* ZrGeO4 (P-4m2): LDA volume of the conventional unit cell (6 atoms) 62.09 Å³
* BiCuO$_{18}$Sr$_{5}$Ti$_{5}$ (No. 143): r²SCAN cell volume V 359.4 Å³, number of atoms in the cell 30, volume per atom 11.98 Å³
* FeZnSn2O6 (R3): GGA-PBEsol conventional cell volume (hexagonal axes) 344.6 Å³, number of atoms in the cell 30
* CdMgSe$_{6}$Zn$_{4}$ (No. 156): LDA unit-cell volume 276.5 Å³, number of formula units Z 1, volume per atom 23.04 Å³
* SbCl5 (P21/c): rVV10 volume of the unit cell 1295 Å³, number of formula units Z 8, volume per atom 26.98 Å³
* Sc2TiSiO7 (Cm): GGA-PBEsol unit cell volume 268.0 Å³, number of atoms in the cell 22, volume per atom 12.18 Å³
* GaN$_{4}$Sc$_{3}$ (No. 166): MACE-MPA-0+D3(BJ) (machine-learned potential) unit cell volume (hexagonal axes) 257.4 Å³, number of formula units Z 3
* AlAs$_{6}$In$_{6}$P (No. 160): r²SCAN unit cell volume (hexagonal axes, 42 atoms) 1144 Å³, volume per atom 27.25 Å³